Computed values

compound; space group; case; theory; remark; result
LaInSe2; Amm2; electrons; r2SCAN + spin-orbit coupling; The undoped crystal's own electrons and holes change the coefficient by 10 μV/K or more up to 10¹⁸ per cm³ at 300 K, up to 10¹⁹ at 600 K and up to 10²⁰ at 900 K, and the second set's often at heavier doping and lower temperature too. Those values, of which some even have their sign reversed, hang on the gap, and on giving electrons and holes the same relaxation time. r2SCAN usually makes a gap too narrow. HSE06 gives these bands a gap of 0.32 eV; "Seebeck coefficient α for a doping density of 1e+18/cm³ at room temperature -315 uV/K; Seebeck coefficient α for a doping density of 1e+19/cm³ at room temperature -330 uV/K; Seebeck coefficient α for a doping density of 1e+20/cm³ at room temperature -151 uV/K; Seebeck coefficient α for a doping density of 1e+21/cm³ at room temperature -31 uV/K"
MgSnTeO6; P321; electrons; r2SCAN + spin-orbit coupling; -; "Seebeck coefficient α for a doping density of 1e+18/cm³ at room temperature -354 uV/K; Seebeck coefficient α for a doping density of 1e+19/cm³ at room temperature -169 uV/K; Seebeck coefficient α for a doping density of 1e+20/cm³ at room temperature -48 uV/K"
Al2SnO(BO3)2; R32; holes; r2SCAN + spin-orbit coupling; The holes are so heavy that they may hop rather than move in bands, which the calculation assumes; "Seebeck coefficient α for a doping density of 1e+18/cm³ at room temperature 793 uV/K; Seebeck coefficient α for a doping density of 1e+19/cm³ at room temperature 594 uV/K; Seebeck coefficient α for a doping density of 1e+20/cm³ at room temperature 396 uV/K; Seebeck coefficient α for a doping density of 1e+21/cm³ at room temperature 196 uV/K"
BaZn2O3; Immm; holes; r2SCAN + spin-orbit coupling; -; "Seebeck coefficient α for a doping density of 1e+18/cm³ at room temperature 627 uV/K; Seebeck coefficient α for a doping density of 1e+19/cm³ at room temperature 429 uV/K; Seebeck coefficient α for a doping density of 1e+20/cm³ at room temperature 235 uV/K; Seebeck coefficient α for a doping density of 1e+21/cm³ at room temperature 68 uV/K"
BeAl2SiN4; I-42m; electrons; r2SCAN + spin-orbit coupling; -; "Seebeck coefficient α for a doping density of 1e+18/cm³ at room temperature -372 uV/K; Seebeck coefficient α for a doping density of 1e+19/cm³ at room temperature -185 uV/K; Seebeck coefficient α for a doping density of 1e+20/cm³ at room temperature -74 uV/K"
Ba3(BO3)2; R-3c; holes; r2SCAN + spin-orbit coupling; The holes are so heavy that they may hop rather than move in bands, which the calculation assumes; "Seebeck coefficient α for a doping density of 1e+18/cm³ at room temperature 872 uV/K; Seebeck coefficient α for a doping density of 1e+19/cm³ at room temperature 673 uV/K; Seebeck coefficient α for a doping density of 1e+20/cm³ at room temperature 475 uV/K; Seebeck coefficient α for a doping density of 1e+21/cm³ at room temperature 280 uV/K"
InGa7Sb8; F-43m; electrons; r2SCAN + spin-orbit coupling; The undoped crystal's own electrons and holes change the coefficient by 10 μV/K or more up to 10¹⁸ per cm³ at 600 K and up to 10¹⁹ at 900 K, and the second set's often at heavier doping and lower temperature too. Those values hang on the gap, and on giving electrons and holes the same relaxation time. r2SCAN usually makes a gap too narrow. HSE06 gives these bands a gap of 0.42 eV; "Seebeck coefficient α for a doping density of 1e+18/cm³ at room temperature -69 uV/K; Seebeck coefficient α for a doping density of 1e+19/cm³ at room temperature -80 uV/K; Seebeck coefficient α for a doping density of 1e+20/cm³ at room temperature -78 uV/K"
Tl3NbS4; I-43m; holes; r2SCAN + spin-orbit coupling; -; "Seebeck coefficient α for a doping density of 1e+18/cm³ at room temperature 652 uV/K; Seebeck coefficient α for a doping density of 1e+19/cm³ at room temperature 454 uV/K; Seebeck coefficient α for a doping density of 1e+20/cm³ at room temperature 260 uV/K; Seebeck coefficient α for a doping density of 1e+21/cm³ at room temperature 92 uV/K"